First-principles data

TaCuAg<sub>2</sub>Te<sub>4</sub> [P-42m, No. 111] by HSE06 + spin-orbit coupling -> σ/τ (undoped, 900 K) 0.00033 ×10¹⁸ per Ω m s
Cd<sub>5</sub>Se<sub>4</sub>Te [I-4, No. 82] by bond-order (force field) -> min. optical phonon freq. at Γ (imag. as negative) 66.38 cm^-1
PdRhTi [P6<sub>3</sub>/mmc, No. 194] by r²SCAN -> PDOS(E<sub>F</sub>) of titanium 3d orbitals per eV per atom of Ti 1.29, PDOS(E<sub>F</sub>) of rhodium 4d orbitals per eV per atom of Rh 0.46, PDOS(E<sub>F</sub>) of palladium 4d orbitals per eV per atom of Pd 0.31
Mg2Cu3Si-type Co<sub>3</sub>Mn<sub>2</sub>Ge, -1.5% biaxial strain in the (11-20) plane, other dimensions held by HSE -> density of electronic states g(E) within roughly 0.4 eV on either side of the Fermi level 0.298 states/eV per atom, spin polarization ratio near the Fermi energy -14.63 %, maximum site-projected spin moment 4.144 Bohr magnetons, energy relative to the unstrained structure 5.740 meV per atom, average in-plane stress (σ<sub>xx</sub> + σ<sub>yy</sub>)/2 (tensile > 0) -4.927 GPa
Au<sub>2</sub>Ca<sub>2</sub>PSb [P3m1, No. 156], at 1 GPa by MS2 -> density of electronic states g(E) within roughly 0.2 eV on either side of the Fermi level 0.157 states/eV per atom
ZnBa<sub>5</sub> [P4/mmm, No. 123] by r²SCAN -> cohesive energy (E<sub>coh</sub>) 2.01 eV atom⁻¹, theoretical density 3.77 g/cm3
Sc<sub>4</sub>GeSe<sub>3</sub> [P2/c, No. 13] by r²SCAN -> density of electronic states g(E) within roughly 0.4 eV on either side of the Fermi level 0.426 states/eV per atom
In<sub>4</sub>CuCa [Cmcm, No. 63] by r²SCAN -> bulk modulus B<sub>0</sub> 55 GPa
Cu<sub>2</sub>CaO<sub>3</sub> [Pmmn, No. 59], copper 2p core state, reference: copper, in space group 225 by r²SCAN (remark: Divalent Cu's line probably comes out about 2 eV too low, so even the shift's sign may be wrong) -> initial-state shift -0.24 eV
Rh<sub>2</sub>Sc<sub>7</sub>Se<sub>2</sub> [Imm2, No. 44] by r²SCAN -> volume per atom 20.2 Å³/atom
CuTi<sub>2</sub>Si<sub>4</sub> [Cmcm, No. 63] by r²SCAN -> ΔE<sub>f</sub> -0.49 eV atom⁻¹
PbSb<sub>2</sub>Te<sub>4</sub> [R-3m, No. 166] by r2SCAN + spin-orbit coupling (remark: The undoped crystal's own electrons and holes change the coefficient by 10 μV/K or more up to 10¹⁸ per cm³ at 300 K, up to 10¹⁹ at 600 K and up to 10²⁰ at 900 K, and the second set's often at heavier doping and lower temperature too. Those values hang on the gap, and on giving electrons and holes the same relaxation time. r2SCAN usually makes a gap too narrow. HSE06 gives these bands a gap of 0.12 eV) -> thermopower S (undoped, a direction, 300 K) -29 uV/K, thermopower S (undoped, a direction, 600 K) -8 uV/K, thermopower S (undoped, a direction, 900 K) -5 uV/K, intrinsic Seebeck coefficient along the c axis at 300 K 69 uV/K, intrinsic Seebeck coefficient along the c axis at 600 K 245 uV/K, intrinsic Seebeck coefficient along the c axis at 900 K 153 uV/K
Sn<sub>5</sub>Ir<sub>6</sub>B<sub>2</sub> [P-62m, No. 189], electron transport by r2SCAN + spin-orbit coupling (remark: The undoped crystal's own electrons and holes change the coefficient by 10 μV/K or more up to 10²¹ per cm³ at 300 K, up to 10²¹ at 600 K and up to 10²¹ at 900 K, and the second set's often at heavier doping and lower temperature too. Those values, of which some even have their sign reversed, hang on the overlap, and on giving electrons and holes the same relaxation time. r2SCAN can close a real gap. HSE06 gives these bands no gap) -> (PF/τ)_max (300 K) 0.33 ×10¹⁰ W/(m K² s), (PF/τ)_max (600 K) 0.0087 ×10¹⁰ W/(m K² s)
RhCa<sub>2</sub>Ge<sub>2</sub> [P4/mbm, No. 127] by r²SCAN -> reflectivity at 450 nm 53 %, reflectivity at 550 nm 50 %, reflectivity at 633 nm 50 %, reflectivity at 650 nm 50 %
Ca<sub>9</sub>Ge<sub>3</sub>O<sub>2</sub> [P-3m1, No. 164] by r²SCAN -> modulus of rigidity (G) 45 GPa, modulus of elasticity 105 GPa
SiSO [I212121] by GGA-PBEsol -> ε(0) 6.2
Mo<sub>2</sub>PbSrO<sub>8</sub> [I-4, No. 82] by vdW-DF-cx (remark: doubtful: it includes the strain energy of another functional's geometry) -> enthalpy of mixing ΔH<sub>mix</sub> from the I41/a end members PbMoO<sub>4</sub> and SrMoO<sub>4</sub> -0.315 meV per atom
zinc-blende CdSe [F-43m, No. 216], -1.6% uniaxial strain along [111] by r²SCAN -> energy relative to the unstrained structure 1.484 meV per atom, σ (uniaxial, tension positive) -0.924 GPa
Al<sub>3</sub>CuGd<sub>3</sub>Ge<sub>2</sub> [P-62m, No. 189] by r²SCAN -> absolute value of eQV_zz/h at the copper nucleus 6.87 MHz, highest Cu NQR frequency 3.44 MHz, V<sub>zz</sub>(Al) 1.08 ×10²¹ V/m², η of the EFG at Al 0.85, absolute value of eQV_zz/h at the aluminum nucleus 3.83 MHz, highest Al NQR frequency 1.04 MHz
SnTi<sub>2</sub>O<sub>6</sub> [P-31m, No. 162], vacant Ti site by r2SCAN with HSE06 band edges (remark: further charges may be stable) -> zero-phonon transition energy for hole capture by the q = -3 defect 1.83 eV, classical activation energy for non-radiative capture of a hole by the defect with charge -3 0.04 eV
GaPd<sub>2</sub>Ba<sub>2</sub> [Immm, No. 71] by r²SCAN -> ΔE<sub>f</sub> -0.61 eV atom⁻¹
Al2GeO4(OH)2 [C2/c] by r2SCAN shifted to the HSE06 gap -> refractive index n for 589 nm light polarised at 8° to the c axis 1.68, index of refraction for b-polarized light (589 nm) 1.69, refractive index (589 nm, nearly ⊥ bc plane) 1.71
ZnHgMgSe<sub>3</sub> [Pmm2, No. 25] by LDA (remark: doubtful: it includes the strain energy of another functional's geometry) -> ΔE<sub>f</sub> -0.66 eV atom⁻¹
SnZn<sub>2</sub>Cu<sub>4</sub>GeSe<sub>8</sub> [C2, No. 5] by r²SCAN -> volume per atom 22.5 Å³/atom
NbScMg<sub>2</sub>O<sub>6</sub> [Fm-3m, No. 225] by BEEF-vdW -> volume per atom 12.8 Å³/atom
SrCaNiP<sub>2</sub>O<sub>8</sub> [P-1, No. 2], (01-1) face, top layer 2 O, then O, from the bulk band edges by HSE -> surface ionization energy 7.42 eV
ZrMnRh2 [P4/mmm], (001) surface, ending in 2 Rh over ZrMn by r²SCAN -> workfunction 4.41 eV
AlBiSeCl<sub>4</sub> [I-4, No. 82] by r2SCAN+rVV10 -> basal-plane hole effective mass 19 m_e, effective hole mass along the crystallographic c axis 14 m_e
CrAlMgS<sub>4</sub> [Imma, No. 74] by r²SCAN -> m<sub>e</sub>* 0.89 m_e
CoRbO<sub>2</sub> [C2/c, No. 15] by r2SCAN+U -> volume per atom 16.3 Å³/atom
C<sub>14</sub>H<sub>20</sub>O<sub>6</sub> [P-1, No. 2] by r2SCAN+rVV10 -> elastic constant C<sub>44</sub> 3.3 GPa, elastic constant C<sub>55</sub> 3.7 GPa, elastic constant C<sub>66</sub> 9.4 GPa, elastic constant C<sub>14</sub> -0.9 GPa, elastic constant C<sub>15</sub> 0.8 GPa, elastic constant C<sub>16</sub> 0.6 GPa
ZnVLa<sub>2</sub>N [P4/mmm, No. 123] by r²SCAN -> Zn 3d PDOS per atom integrated over occupied states 9.9, E<sub>F</sub>-referenced center of mass of the occupied Zn 3d partial DOS -7.08 eV, N 2p PDOS per atom integrated over occupied states 4.0, E<sub>F</sub>-referenced center of mass of the occupied N 2p partial DOS -3.88 eV